orthorhombic Sr3P4(010) grown on trigonal BaMg2P2(0001) was studied in r2SCAN+rVV10 with HSE06 band edges, where its band offset VBM(Sr3P4) − VBM(BaMg2P2) equals 0.186 eV and its band offset CBM(Sr3P4) − CBM(BaMg2P2) equals -0.0701 eV.

PbGe2F6 (C2/m, monoclinic) was studied in OFR2, where its calculated E_g equals 3.3 eV.

Within r2SCAN+rVV10, CaIn2SnCl6 (R3, rhombohedral) is found to have a principal EFG component V_zz at the Ca site of 0.60 ×10²¹ V/m², an EFG asymmetry parameter η at the Ca site of 0.00, a magnitude of e²qQ/h at the Ca site of 0.595 MHz, a highest pure quadrupole resonance frequency of calcium of 0.128 MHz, a principal EFG component V_zz at the Sn site of 0.70 ×10²¹ V/m² and an EFG asymmetry parameter η at the Sn site of 0.00.

Ni3Cu (P4/mmm, tetragonal) was studied in r²SCAN, where its mean atomic volume equals 11 Å³/atom.

ZnV2Se4 (C2/m, monoclinic) was studied in r²SCAN, where its enthalpy of formation equals -0.7 eV per atom.

Within r²SCAN, Hf2Ni3CuIn2 (P3m1, trigonal) is found to have a wavelength of the dip in reflectivity of 690 nm and a dip reflectance of 38 %.

Within HSE06 + spin-orbit coupling, electrons in the conduction band of CsTaB2O6 (Pmn21, orthorhombic) is found to have a largest ratio of power factor to scattering time at 300 K of 7.1 ×10¹⁰ W/(m K² s), a largest ratio of power factor to scattering time at 600 K of 19 ×10¹⁰ W/(m K² s) and a largest ratio of power factor to scattering time at 900 K of 32 ×10¹⁰ W/(m K² s).

MgVBr4 (P2/m) was studied in r2SCAN + spin-orbit coupling, where its magneto-crystalline anisotropy energy density K_MCA equals 0.030 MJ/m³ and its magnetocrystalline anisotropy (MCA) equals 0.030 meV per magnetic atom.

Sc3RuIn (Fmmm, orthorhombic) was studied in r²SCAN, where its wavelength of the dip in reflectivity equals 470 nm and its dip reflectance equals 48 %.

Within HSE06 + spin-orbit coupling, p-type conduction in SrPtO3 (Cmcm, orthorhombic) is found to have a thermopower S with 1e+18 carriers/cm³ at 600 K of 815 uV/K, a thermopower S with 1e+19 carriers/cm³ at 600 K of 617 uV/K, a thermopower S with 1e+20 carriers/cm³ at 600 K of 418 uV/K and a thermopower S with 1e+21 carriers/cm³ at 600 K of 220 uV/K.

Within r²SCAN, the Na2AlNbO5(110) surface (Ima2, orthorhombic) is found to have a surface energy of 1.1 J m⁻².

Within r²SCAN, NbCrAlC (P63mc) is found to have a mean atomic volume of 13 Å³/atom.